a fit to the RPA's screening (on r2SCAN's bands) gives 3C-carborundum a screening parameter of 1.43 Å⁻¹.

a fit to the RPA's screening (on r2SCAN's bands) predicts that orthorhombic niobium dioxide fluoride (Cmcm) has a screening parameter of 1.17 Å⁻¹.

a fit to the RPA's screening (on r2SCAN's bands) predicts that MgSnSb2 (I-42d) has a screening parameter of 1.08 Å⁻¹.

a fit to the RPA's screening (on r2SCAN's bands) gives rhombohedral magnesium platinum fluoride (MgPtF6) (R-3) a screening parameter of 1.42 Å⁻¹.

a fit to the RPA's screening (on r2SCAN's bands) predicts that tetragonal LiAgBeSiTe4 (I-4) has a screening parameter of 1.17 Å⁻¹.